r²SCAN gives trigonal Ni$_{2}$Pd$_{5}$ in No. 147 a volume of the conventional unit cell of 294.2 Å³ and a number of atoms in the cell of 21.
PBE+U gives monoclinic CaCuFeF$_{7}$ in No. 15 a volume of the conventional unit cell (Z = 4) of 553.2 Å³.
PBE+D3(BJ) gives trigonal Zr$_{2}$S$_{3}$Se in No. 156 a volume of the conventional unit cell of 135.9 Å³, a number of formula units Z of 1 and a volume per atom of 22.64 Å³.
SevenNet-0 (machine-learned potential) gives orthorhombic HfZrS$_{3}$O in No. 38 a volume of the conventional unit cell of 238.0 Å³ and a number of atoms in the cell of 12.
r²SCAN gives trigonal Sr$_{2}$ClF$_{3}$ in No. 164 a volume of the conventional unit cell of 104.9 Å³, a number of formula units Z of 1 and a volume per atom of 17.48 Å³.
PBEsol predicts that tetragonal TiMo$_{2}$CN$_{2}$ in No. 107 has a volume of the conventional unit cell of 120.7 Å³ and a number of atoms in the cell of 12.
PBEsol gives HgSnSTe in C2/m a volume of the conventional unit cell (16 atoms) of 404.2 Å³.
Stillinger-Weber (force field) predicts that orthorhombic Cd$_{3}$ZnSe$_{3}$Te in No. 25 has a volume of the conventional unit cell of 222.8 Å³, a number of atoms in the cell of 8 and a volume per atom of 27.84 Å³.